Calculations on Ce₂CoSe₄ (space group No. 4) with r²SCAN yield a stabilization energy of the best altermagnetic state over the best non-altermagnetic state of -2.3 meV per magnetic atom.